Computed values

Compound	Space group	System	Method	Remark	Result
Na3In2(PO4)3	C2/c	-	r²SCAN	-	static dielectric constant ε0 9.7
GeClF	P1	-	r²SCAN+rVV10	-	mean atomic volume 21.5 Å3/atom
Cu2Al	P-3m1	-	r²SCAN	-	resistivity–mean free path product along the worst axis 10.8 ×10⁻¹⁶ Ω m²
SnTa(PO4)3	R3c	-	r²SCAN shifted to the HSE06 gap	-	long-wavelength index of refraction 1.66; high-frequency dielectric constant 2.75; index of refraction at 589 nm 1.68; Δn (long-wavelength limit) 0.006; birefringence at 589 nm 0.007; Abbe value 42
Ba3CaRh2O8	P-3m1	-	r²SCAN	-	heat of formation -1.99 eV atom⁻¹
Fe4CuZn4	I4/mmm	-	r²SCAN + SOC	-	m_orb(Cu) for M ∥ c -0.003 μ_B; orbital magnetic moment of copper with spins along the a axis 0.000 μ_B
WSe3	Im-3	under biaxial strain of -1% in the (001) plane	HISS	-	strain energy -6.060 meV atom⁻¹; average in-plane normal stress (+ tensile, − compressive) 0.291 GPa
RuCu2Al	Pmmm	-	GGA-PBEsol	-	heat of formation -0.21 eV atom⁻¹
alpha-Li3BN2	-	-	r²SCAN	-	frequency of the strongest IR mode 1724 cm^-1; IR intensity of the most intense mode 1989 km/mol; total intensity of the IR-active modes 4314 km/mol; highest infrared-active longitudinal optical mode frequency 1797 cm^-1
Mg7Pd2In2	Immm	-	r²SCAN	-	heat of formation -0.33 eV atom⁻¹
TiTaSi3C5	P3m1	-	SevenNet-0 (machine-learned potential)	-	heat of formation -0.21 eV atom⁻¹
glassy Te49As40Ge11	-	-	r²SCAN+rVV10	a learned potential made the glass; its conductivities tend to be high	Cahill-Pohl minimum thermal conductivity at room temperature 0.26 W/m-K; Cahill–Pohl κ_min(T → ∞) 0.26 W/m-K; longitudinal sound velocity 2.27 km s⁻¹; shear wave velocity 1.21 km s⁻¹